Simulation summary

Compound & Space group & Functional & Unscreened free-electron (Drude) plasma energy [eV] & Unscreened plasma energy (minimum over polarisation directions) [eV] & Lowest bulk plasmon energy [eV] & −ε′/ε″ (633 nm) & Solar absorptivity of the opaque material [%] & Visible transmittance T_vis at a film thickness of 10 nm [%] \\
\hline
orthorhombic Zr2Ni4Al3 & Cmce & r2SCAN & 2.66 & 2.54 & 16.46 & 0.16 & 41 & 25 \\
hexagonal CaMg7 & P-6m2 & r2SCAN & 5.01 & 4.42 & 10.51 & 3.3 & 12 & 35 \\